r2SCAN with HSE06 band edges gives a Mg_Si center in beta-Si3N4 (at the defect's most favorable μ limit) (remark: further charges may be stable) a formation energy with Fermi level at valence band top (charge -1) of 6.01 eV and a formation energy with Fermi level at valence band top (charge -2) of 7.63 eV. r2SCAN with HSE06 band edges gives Al vacancy in GaAlP2 (P-4m2) (in the growth that favours it most) (remark: further charges may be stable) a formation energy with Fermi level at valence band top (charge +3) of 1.17 eV, a formation energy with Fermi level at valence band top (charge +2) of 1.85 eV, a formation energy with Fermi level at valence band top (charge +1) of 2.43 eV, a formation energy with Fermi level at valence band top (charge 0) of 3.93 eV, a formation energy with Fermi level at valence band top (charge -1) of 4.65 eV and a formation energy with Fermi level at valence band top (charge -2) of 5.83 eV. r2SCAN+rVV10 with HSE06 band edges gives a N_Se center in MgHgSe2 (P3m1) (Wyckoff position 1b at (1/3, 2/3, 0.11), growth conditions that minimize the defect formation energy) a formation energy with Fermi level at valence band top (charge +3) of 3.05 eV, a formation energy with Fermi level at valence band top (charge +2) of 3.45 eV, a formation energy with Fermi level at valence band top (charge +1) of 3.80 eV and a formation energy with Fermi level at valence band top (charge -1) of 3.83 eV. r2SCAN with HSE06 band edges predicts that a Li_Be center in Be2GeSiP4 (I-4) (Wyckoff position 2c at (0, 0.5, 0.25), growth conditions giving the defect its lowest formation energy) has a formation energy with Fermi level at valence band top (charge 0) of 1.78 eV and a formation energy with Fermi level at valence band top (charge -1) of 1.84 eV. r2SCAN with HSE06 band edges predicts that a C_O center in rock-salt BaO (at the defect's most favorable μ limit) (remark: further charges may be stable) has a formation energy with Fermi level at valence band top (charge -2) of 9.41 eV. r2SCAN with HSE06 band edges gives a Vac_Ba center in BaCu2SnS4 (P3_121) (at the defect's most favorable μ limit) (remark: further charges may be stable) a formation energy with Fermi level at valence band top (charge -1) of 2.88 eV and a formation energy with Fermi level at valence band top (charge -2) of 3.13 eV. r2SCAN with HSE06 band edges gives a F_S center in Bi4Cu4S9 (Pnma) (Wyckoff position 4c at (0.03, 0.25, 0.88), growth conditions giving the defect its lowest formation energy) a formation energy with Fermi level at valence band top (charge +1) of -0.16 eV and a formation energy with Fermi level at valence band top (charge -1) of 2.03 eV. r2SCAN+rVV10 with HSE06 band edges gives Tl on Pb's site in rock-salt PbTe (Fm-3m) (in the growth that favours it most) (remark: further charges may be stable) a formation energy with Fermi level at valence band top (charge +1) of 0.55 eV, a formation energy with Fermi level at valence band top (charge 0) of 0.36 eV and a formation energy with Fermi level at valence band top (charge -1) of 0.40 eV. r2SCAN with HSE06 band edges predicts that a P_Ga center in Ga4As3P (P-43m) (at the defect's most favorable μ limit) has a formation energy with Fermi level at valence band top (charge -4) of 9.69 eV. r2SCAN+rVV10 with HSE06 band edges predicts that a Vac_H center in CuC3NH4I (P-1) (2i site at (0.27, 0.42, 0.03), in equilibrium with the host's decomposition products) (remark: further charges may be stable) has a formation energy with Fermi level at valence band top (charge -1) of 2.85 eV. r2SCAN with HSE06 band edges gives Sr on Cs's site in Cs2I4O11 (P21/c) (site 4e at 0.37 0.25 0.43, in equilibrium with the phases into which the crystal would decompose) a formation energy with Fermi level at valence band top (charge +1) of -0.23 eV, a formation energy with Fermi level at valence band top (charge 0) of 2.88 eV and a formation energy with Fermi level at valence band top (charge -1) of 5.08 eV. r2SCAN with HSE06 band edges predicts that a Vac_Cu center in Cu6TaNbSe8 (F-43m) (at the defect's most favorable μ limit) has a formation energy with Fermi level at valence band top (charge -1) of 1.26 eV. r2SCAN with HSE06 band edges gives a H_i center in Ba3In2O6 (I4/mmm) (at the defect's most favorable μ limit) a formation energy with Fermi level at valence band top (charge -1) of 2.64 eV. r2SCAN with HSE06 band edges predicts that a Mo_N center in Mg3MoN4 (Pmn2_1) (2a site at x = 0, y = 0.83, z = 0.14, in equilibrium with the competing phases the host would decompose into) (remark: further charges may be stable) has a formation energy with Fermi level at valence band top (charge +2) of 2.98 eV, a formation energy with Fermi level at valence band top (charge +1) of 5.54 eV, a formation energy with Fermi level at valence band top (charge 0) of 8.47 eV, a formation energy with Fermi level at valence band top (charge -1) of 12.00 eV, a formation energy with Fermi level at valence band top (charge -2) of 16.00 eV and a formation energy with Fermi level at valence band top (charge -3) of 20.34 eV. r2SCAN with HSE06 band edges gives a Li_Zn center in stannite-type Cu2ZnSnS4 (at the defect's most favorable μ limit) (remark: further charges may be stable) a formation energy with Fermi level at valence band top (charge -1) of 0.84 eV. r2SCAN with HSE06 band edges predicts that Sm on Sr's site in BaSr2F6 (I4/mmm) (in the growth that favours it most) has a formation energy with Fermi level at valence band top (charge +1) of -7.01 eV, a formation energy with Fermi level at valence band top (charge 0) of 0.80 eV and a formation energy with Fermi level at valence band top (charge -1) of 9.35 eV. r2SCAN with HSE06 band edges gives H on Ge's site in diamond-cubic Ge (Fd-3m) (in the growth that favours it most) (remark: further charges may be stable) a formation energy with Fermi level at valence band top (charge 0) of 3.39 eV, a formation energy with Fermi level at valence band top (charge -1) of 3.51 eV, a formation energy with Fermi level at valence band top (charge -2) of 3.82 eV and a formation energy with Fermi level at valence band top (charge -3) of 4.41 eV. r2SCAN with HSE06 band edges gives a Vac_Cu center in Cu2MgSiSe3S (Cm) (at the defect's most favorable μ limit) a formation energy with Fermi level at valence band top (charge 0) of 1.03 eV and a formation energy with Fermi level at valence band top (charge -1) of 1.17 eV. r2SCAN+rVV10 with HSE06 band edges predicts that an Al_Te center in TeSe2 (R-3m) (at the defect's most favorable μ limit) (remark: further charges may be stable) has a formation energy with Fermi level at valence band top (charge 0) of 0.39 eV and a formation energy with Fermi level at valence band top (charge -1) of 0.39 eV. r2SCAN with HSE06 band edges gives a H_i center in Ba3Al(BO3)3 (R-3) (at the defect's most favorable μ limit) a formation energy with Fermi level at valence band top (charge +1) of -1.36 eV and a formation energy with Fermi level at valence band top (charge -1) of 5.55 eV. r2SCAN with HSE06 band edges predicts that a Vac_Zn center in MgZn7O8 (Cm) (2a position (0.09, 0, 0.67), optimal growth conditions for forming this defect) has a formation energy with Fermi level at valence band top (charge +2) of 4.07 eV, a formation energy with Fermi level at valence band top (charge +1) of 4.39 eV, a formation energy with Fermi level at valence band top (charge -1) of 5.36 eV and a formation energy with Fermi level at valence band top (charge -2) of 6.92 eV. r2SCAN with HSE06 band edges gives a Ho_Ca center in Ca2GeSiN4 (I-4) (2a site at x = 0, y = 0, z = 0, in equilibrium with the competing phases the host would decompose into) (remark: further charges may be stable) a formation energy with Fermi level at valence band top (charge +1) of -1.43 eV, a formation energy with Fermi level at valence band top (charge -1) of 6.04 eV, a formation energy with Fermi level at valence band top (charge -2) of 10.81 eV and a formation energy with Fermi level at valence band top (charge -3) of 14.61 eV. r2SCAN+rVV10 with HSE06 band edges gives a N_Te center in In2Te2Se (Cc) (4a position (0.15, 0.28, 0.9), optimal growth conditions for forming this defect) (remark: further charges may be stable) a formation energy with Fermi level at valence band top (charge 0) of 3.36 eV and a formation energy with Fermi level at valence band top (charge -1) of 3.60 eV. r2SCAN+rVV10 with HSE06 band edges gives a Te_i center in BaTe (P6_3/mmc) (at the defect's most favorable μ limit) a formation energy with Fermi level at valence band top (charge +2) of 0.79 eV, a formation energy with Fermi level at valence band top (charge +1) of 0.40 eV, a formation energy with Fermi level at valence band top (charge 0) of 0.38 eV and a formation energy with Fermi level at valence band top (charge -2) of 5.29 eV.